First-principles data

U4As3S5 [P-42m, no. 111] by r²SCAN → unit cell volume (12 atoms) 255.1 Å³
K2MnCrO4 [Pc, no. 7] by r2SCAN+U → unit-cell volume (Z = 2) 260.6 Å³, volume per atom 16.29 Å³
Cd2Hg2ZnS5 [I-4m2] by vdW-DF-cx → cell volume V 488.2 Å³, number of atoms in the cell 20
Zn3Cd2In2S8 [F222, no. 22] by PET-OMAD-S (machine-learned potential) → unit cell volume (Z = 4) 1355 Å³, volume per atom 22.58 Å³